## SnGaY2(10-1) surface [P2_1/m, no. 11]
r2SCAN results
work function: 2.73 eV

## VMnRbCl6(11-20) surface [P312, no. 149], film 12.6 angstroms in thickness
LDA results
work function: 5.44 eV

## ZnHg2O3(001) surface [Cmc2_1, no. 36], terminated by half a layer of O over Zn
r2SCAN results
work function: 5.63 eV

## HfTiN2 [I41/amd], (001) surface, 4.4 Å film
LDA results
work function: 2.35 eV

## barium hexaboride(211) surface [Pm-3m, no. 221]
r2SCAN+rVV10 results
work function: 3.48 eV
experiment: BaB6 (Pm-3m): work function = 3.45 eV (thermionic emission)

## NiCr3S6O24(10-11) surface [R3, no. 146], terminated by 2 O over SO
r2SCAN results
work function: 7.66 eV

## AlCu5Pt6(010) surface [Cmmm, no. 65], film 11.7 angstroms in thickness
PBEsol results
work function: 5.20 eV

## Ir5Mn(100) surface [P2/m, no. 10], terminated by Mn over Ir
r2SCAN results
work function: 4.53 eV

## Y4GeS3(100) surface [I4/mmm, no. 139]
r2SCAN+rVV10 results
work function: 2.78 eV

## Bi2Pd3S2(110) surface [I2_13, no. 199], terminated by half a layer of Pd over S
r2SCAN results
work function: 4.65 eV

## TaIr [I41/amd], (100) surface, 9.7 Å film
r2SCAN results
work function: 4.54 eV

## Ga9Co2Y3(011) surface [Immm, no. 71]
r2SCAN results
work function: 4.18 eV

## Ti4GeSi3(014) surface [P2_1/m, no. 11]
PBEsol results
work function: 4.43 eV

## V2CrS4(100) surface [C2/m, no. 12], terminated by S over Cr
r2SCAN results
work function: 6.79 eV

## AuCu3-type YSn3 [Pm-3m], (100) surface, ending in half a plane of Sn over YSn
r2SCAN results
work function: 4.40 eV

## Au3Pd4(010) surface [Immm, no. 71], film 9.9 angstroms in thickness
HSE06 results
work function: 5.17 eV

## titanium(10-11) surface [P6/mmm, no. 191], terminated by Ti over Ti and Ti
r2SCAN results
work function: 4.00 eV
experiment: Ti (hcp, P63/mmc): work function = 4.33 eV

## V6MgO15(201) surface [Cm, no. 8], terminated by O over V
r2SCAN results
work function: 6.39 eV

## Ti8C2N3(01-15) surface [R-3m, no. 166]
r2SCAN results
work function: 3.41 eV

## SrNi2Ge [R-3m], (11-20) surface, 8.2 Å film
HSE06 results
work function: 3.33 eV

## RhNdSi2(010) surface [Cmcm, no. 63], terminated by half a layer of Si over Nd
r2SCAN results
work function: 4.08 eV

## GaCuPt2Sr(100) surface [I-4m2, no. 119], film 8.3 angstroms in thickness
r2SCAN+SOC results
work function: 3.63 eV

## Pt3Sc2Si5(121) surface [Ibam, no. 72]
r2SCAN results
work function: 3.83 eV

## Ga2Au2AgCa(0001) surface [P-3m1, no. 164], terminated by AuGa over Ag
r2SCAN results
work function: 4.55 eV

## CuAgF3(001) surface [Pnma, no. 62], film 5.5 angstroms in thickness
AM05 results
work function: 6.12 eV

## IrRh3La2Ge4(100) surface [P-4m2, no. 115], terminated by LaRhIrGe2 over LaRh2Ge2
r2SCAN results
work function: 4.09 eV

## AuCoBaP(100) surface [P4/nmm, no. 129], film 5.7 angstroms in thickness
r2SCAN results
remark: doubtful
work function: 3.37 eV

## RhLaPF(101) surface [P4/nmm, no. 129], film 10.7 angstroms in thickness
SG4 results
work function: 3.76 eV

## Y2Ni12As7 [P-6], (10-10) surface, ending in NiAs over Ni
r2SCAN results
work function: 4.78 eV

## CaAg9Al2 [I41/amd], (210) surface
r2SCAN results
work function: 4.17 eV

## AlY5Se4(110) surface [I4/m, no. 87]
r2SCAN results
work function: 2.58 eV

## Hf3Nb2Ga3 [P63/mcm], (0001) surface, ending in 2 Nb over Hf3Ga3
r2SCAN results
work function: 3.36 eV